Computed values

Crystal & Symmetry & Theory & Result \\
\hline
Ti3MoRu2 & P-3m1 & DFT-PBEsol & conventional cell volume (12 atoms) 173.8 Å³; volume per atom 14.48 Å³ \\
Heusler LiIrGa$_2$ & - & DFT-PBE & cell volume 227.2 Å³; number of atoms in the cell 16 \\
Ir$_2$B$_3$ & P6$_3$/mmc, hexagonal & DFT-PBEsol & unit cell volume 100.3 Å³; number of formula units Z 2 \\
CaMg$_2$BiAs & P3m1, trigonal & DFT-PBEsol & unit cell volume (5 atoms) 130.5 Å³ \\
NbCo$_3$ & P6$_3$mc, hexagonal & r2SCAN+D4 & unit-cell volume 298.8 Å³; number of formula units Z 6; volume per atom 12.45 Å³ \\
Al$_4$N$_3$P & Cm, monoclinic & DFT-r2SCAN & volume of the conventional unit cell (16 atoms) 199.5 Å³; volume per atom 12.47 Å³ \\
AgLi$_2$IrH$_6$ & P-3m1, trigonal & DFT-HSE06 & volume of the unit cell 107.7 Å³; number of atoms in the cell 10 \\
alpha-calcium pentafluoroaluminate & - & r2SCAN+rVV10 & volume of the unit cell 360.9 Å³; number of atoms in the cell 28 \\